Computed values

With DFT-LDA, we obtain for CdPb4STe4 (R3m) a unit-cell volume (hexagonal axes, 30 atoms) of 878.6 Å³ and a volume per atom of 29.29 Å³.
Calculations on CoNi4 (Immm) with SOGGA yield a unit cell volume (10 atoms) of 102.8 Å³.